DFT results

- Sr3Al3NbSi2O14 [P321]: DFT-r2SCAN (remark: signs depend on the cell's orientation) clamped-ion electro-optic coefficient r11 0.36 pm/V, clamped-ion electro-optic coefficient r41 0.00 pm/V
- CaOSZn [Cmc21, #36]: DFT-r2SCAN (remark: signs depend on the cell's orientation) clamped-ion electro-optic coefficient r33 -0.60 pm/V, clamped-ion electro-optic coefficient r23 0.01 pm/V, clamped-ion electro-optic coefficient r51 0.24 pm/V, clamped-ion electro-optic coefficient r13 0.21 pm/V, clamped-ion electro-optic coefficient r42 0.01 pm/V
- Au2BaS3SeSn [P1, #1]: r2SCAN and r2SCAN+rVV10 (remark: signs depend on the cell's orientation) clamped-ion electro-optic coefficient r22 1.94 pm/V, clamped-ion electro-optic coefficient r13 -0.72 pm/V, clamped-ion electro-optic coefficient r11 0.69 pm/V, clamped-ion electro-optic coefficient r43 -0.70 pm/V, clamped-ion electro-optic coefficient r23 0.47 pm/V, clamped-ion electro-optic coefficient r32 -0.66 pm/V
- LaY3V4O16 [C222]: DFT-r2SCAN (remark: signs depend on the cell's orientation) clamped-ion electro-optic coefficient r41 -0.08 pm/V, clamped-ion electro-optic coefficient r52 -0.07 pm/V, clamped-ion electro-optic coefficient r63 -0.07 pm/V